DFT-PBEsol predicts that CuAgHgSnS4 [I-4] has a cell volume V of 356.7 Å³ and a number of formula units Z of 2.
DFT-PBEsol predicts that HoBiThO2 [I4mm] has a volume of the unit cell (10 atoms) of 196.4 Å³.
r²SCAN+rVV10 predicts that KLiTe [P63/mmc] has a unit cell volume of 183.1 Å³ and a number of atoms in the cell of 6.
r²SCAN+rVV10 predicts that CrWPt8Pd2 [Fmmm] has a volume of the unit cell (Z = 4) of 713.4 Å³ and a volume per atom of 14.86 Å³.
DFT-r2SCAN predicts that SnPtS3Se [Ima2] has a cell volume (Z = 4) of 553.7 Å³.
rev-vdW-DF2 gives 2H-WSSe [P63mc] a cell volume V (6 atoms) of 115.3 Å³ and a volume per atom of 19.21 Å³.
DFT-r2SCAN predicts that Cu3NbPdTe4 [P-43m] has a unit cell volume (Z = 1) of 222.6 Å³.
DFT-PBEsol predicts that TaAsO [C2/m] has a cell volume of 481.7 Å³, a number of formula units Z of 8 and a volume per atom of 20.07 Å³.